Pt by GFN1-xTB (tight binding) -> volume of the unit cell (4 atoms) 69.13 Å³, volume per atom 17.28 Å³
MgSnS3 (Pnma) by vdW-DF2 (remark: doubtful: it relaxed to a cell whose proportions differ from the given one's by over 8%) -> unit cell volume 464.3 Å³, number of formula units Z 4
Ag2LiMg3 (P4/mmm) by WC -> cell volume 109.9 Å³, number of formula units Z 1, volume per atom 18.32 Å³
AgNiLaSi2 (P4/nmm) by r²SCAN -> volume of the unit cell (Z = 2) 177.7 Å³, volume per atom 17.77 Å³
SnNbHf (I4/mmm) by SevenNet-0 (machine-learned potential) -> unit cell volume 257.7 Å³, number of atoms in the cell 12
CaZnO2 (R-3m) by MACE-MPA-0 (machine-learned potential) -> conventional cell volume (hexagonal axes) 289.6 Å³, number of formula units Z 6
CoNd2Sb4 (P-4m2) by r2SCAN+rVV10 -> unit cell volume 184.5 Å³, number of formula units Z 1, volume per atom 26.36 Å³
Th2N2Se (P-3m1) by r²SCAN -> unit cell volume (5 atoms) 101.7 Å³